Calculations on Nb2Au (space group P4/nmm) with r2SCAN meta-GGA yield a G-modulus of 38.7 GPa, an E-modulus of 109 GPa, a Poisson coefficient of 0.40, a theoretical density of 11.9 g/cm3, an incompressibility K of 187 GPa and a universal anisotropy index A^U of 1.3.